r2SCAN shifted to the HSE06 gap predicts that CaRh2O4 [Fd-3m] has a direct absorption onset at α = 10 μm⁻¹ of 3.58 eV, an absorption coefficient at 589 nm from direct transitions of 0.00 per μm and a photovoltaic efficiency limit of a 0.5 μm film from direct optical transitions of 1.6 %. r²SCAN predicts that La$_{2}$PdCu$_{3}$Sn$_{4}$ [P$\bar{4}$m2, tetragonal] has a NN Cu–Sn separation of 2.55 angstrom, a NN Pd–Sn separation of 2.64 angstrom and a NN La–Pd separation of 3.42 angstrom. r2SCAN with HSE06 band edges predicts that F on the S site in AgCu$_{2}$PS$_{4}$ [Pmn2$_{1}$, orthorhombic] (4b position, fractional coordinates 0.22, 0.66, 0.63, optimal growth conditions for forming the defect) has a formation energy for E$_{F}$ in the middle of the band gap of 1.50 eV. r²SCAN gives HoFe4Al8 [I4/mmm] a bare conduction-electron plasma energy E$_{p}$ of 3.96 eV, a smallest principal Drude plasma energy ħω_p of 3.03 eV, a lowest plasmon energy of 17.46 eV, a solar absorptance of an opaque sample of 44 %, a T$_{lum}$ (film thickness 10 nm) of 29 % and a width of the hyperbolic region of 0.00 eV. r2SCAN+rVV10 predicts that C$_{6}$H$_{10}$N$_{3}$O$_{6}$PZn [P$\bar{1}$, triclinic] has a principal EFG component V$_{zz}$ at the Zn site of 2.08 ×10²¹ V/m², a zinc electric field gradient (EFG) asymmetry parameter of 0.73, an unsigned quadrupole coupling constant (QCC) of Zn of 6.13 MHz, a highest-frequency Zn NQR line of 1.70 MHz, a principal EFG component V$_{zz}$ at the P site of 2.82 ×10²¹ V/m² and a phosphorus electric field gradient (EFG) asymmetry parameter of 0.35. HSE gives In on the Zn site complexed with the O vacancy in ZnO a charge-state transition level (3+/1+) referenced to the VBM of 0.70 eV and a charge-state transition level (3+/1+) under the CBM of 1.83 eV. r2SCANh predicts that Cu2InGaS4 [I-4] has an ion-clamped dielectric constant of 6.82, a lowest Γ-point optical vibrational wavenumber of 76 cm-1 and a frequency of the highest optical mode at the Γ point (LO–TO splitting included) of 375 cm-1. r²SCAN predicts that HfNbMnFe [F$\bar{4}$3m, cubic] has a magnetic moment per atom of 0.0 Bohr magnetons per atom. r2SCAN+rVV10 gives Cs$_{2}$KGdBr$_{6}$ [Fm$\bar{3}$m, cubic] a calculated lowest direct bandgap of 3.77 eV. r2SCAN+rVV10 predicts that C$_{5}$H$_{8}$S$_{2}$ [P2$_{1}$/c, monoclinic] has a bulk elastic modulus of 13 GPa. r2SCAN with HSE06 band edges predicts that P on the Sn site in cassiterite (SnO$_{2}$) (in the growth limit that most favours this defect) (remark: further charges may be stable) has a formation energy for E$_{F}$ in the middle of the band gap of 1.77 eV. r2SCAN+rVV10 shifted to the HSE06 gap gives Rb$_{4}$ZnSb$_{2}$ [R$\bar{3}$m, rhombohedral] a static index of refraction (electronic only) of 2.32, an ion-clamped dielectric constant of 5.37, a n(589 nm) of 2.93, a long-wavelength refractive-index anisotropy of 0.520, a refractive-index anisotropy at 589 nm of 0.938 and a direct absorption onset at α = 1 μm⁻¹ of 2.11 eV. r2SCAN+D3(BJ) predicts that 2H-SnS$_{2}$ ([1$\bar{1}$00], [0001] shear strain component = +1.5%) has a nearest-neighbor distance averaged over all atoms of 2.568 angstrom, a shortest bond length from S to its first coordination sphere of 2.568 angstrom and a longest S bond length in the first coordination shell of 2.571 angstrom. r²SCAN gives Sn$_{6}$CO$_{2}$ [P$\bar{3}$1m, trigonal] a V/N of 20 A^3/atom. r²SCAN gives Fe$_{8}$NiPt$_{7}$ [P4/mmm, tetragonal] a self-consistent r2SCAN anisotropy field of 14.6 T, a magnetic hardness parameter κ (self-consistent r2SCAN) of 2.18, a self-consistent r2SCAN energy-product limit of 466 kJ/m³ and a magnetization μ_0M (r2SCAN) of 1.53 T. r2SCAN+rVV10 gives the (010) surface of C$_{8}$H$_{12}$MnN$_{10}$O$_{2}$ [Cc, monoclinic] (H-terminated, with H, 2 H, C$_{2}$N (out of C$_{2}$ON$_{3}$), N, H, C, CN, H, ON$_{2}$ (out of C$_{2}$ON$_{3}$) and H beneath) a local moment on the manganese atoms nearest the surface of 4.05 μB.